Computed values

Task: estimate the r2SCAN result for tetragonal Pd4 Pt15 Rh1 in P4/mmm.
Answer: magnetic moment per formula unit 6.19 μB